First-principles data

Task: estimate the DFT (PBEsol) result for ScZr₅N₆ in C2/m.
Answer: volume of the unit cell (24 atoms) 280.1 Å³

Q: What does r2SCAN meta-GGA give for SrMgAl₄ in F4̄3m?
A: The volume of the unit cell (24 atoms) is 508.7 Å³.

Task: estimate the r2SCAN meta-GGA result for Y₃TcRuSi₃ in Cmc2₁.
Answer: volume of the unit cell 623.4 Å³, number of atoms in the cell 32 and volume per atom 19.48 Å³

Q: What does optB86b-vdW give for GeP in P3̄m1 (remark: doubtful: it relaxed to a cell whose proportions differ from the given one's by over 8%)?
A: The volume of the unit cell (4 atoms) is 81.23 Å³.

Task: estimate the DFT (PBEsol) result for CuAu₂Sn₄ in R3̄m.
Answer: volume of the unit cell (hexagonal axes, Z = 3) 467.9 Å³

Task: estimate the DFT-LDA result for SnO₂ in P3₁21.
Answer: volume of the unit cell (Z = 3) 128.6 Å³

Q: What does HSE06 hybrid DFT give for Ba2P2O7 in C2/m?
A: The volume of the unit cell (Z = 2) is 367.3 Å³.

Task: estimate the r2SCAN meta-GGA result for La₃Ni₂O₇ in Cmcm.
Answer: volume of the unit cell 602.4 Å³, number of formula units Z 4 and volume per atom 12.55 Å³

Task: estimate the MACE-MPA-0 (machine-learned potential) result for CaPtGeSi₂ in I4mm.
Answer: volume of the unit cell 186.5 Å³ and number of atoms in the cell 10

Task: estimate the r²SCAN+SOC result for ScZrGa₄ in F4̄3m.
Answer: volume of the unit cell (24 atoms) 409.5 Å³

Q: What does r2SCAN meta-GGA give for Pd6Au3Te in P21/m?
A: The volume of the unit cell (20 atoms) is 330.0 Å³ and the volume per atom is 16.50 Å³.

Q: What does r2SCAN meta-GGA give for Sn₄S₃Te in C2/m?
A: The volume of the unit cell (16 atoms) is 422.1 Å³ and the volume per atom is 26.38 Å³.